Task: estimate the r2SCAN+rVV10 result for Cs2PtPo2 (space group Immm).
Answer: conventional cell volume 398.6 Å³ and number of atoms in the cell 10

Task: estimate the PBE+D3 result for InAlPAs (space group R3m).
Answer: unit cell volume (hexagonal axes, 12 atoms) 292.8 Å³